We ran MACE-MPA-0 (machine-learned potential) on FeAg4Pd2Cu2 (Cm, #8) and found that its unit-cell volume is 279.6 Å³ and its number of atoms in the cell is 18.